DFT results

We ran HSE06 hybrid DFT on PdIn2 (Fm-3m) (remark: doubtful) and found that its electronic DOS in a window of about ±0.4 eV centered on the Fermi energy is 0.287 states/eV per atom.